r²SCAN gives Co3 Zn1 [P4/mmm, no. 123] a log moment slope with log volume of 0.47 and a hydrostatic bulk modulus of 176 GPa.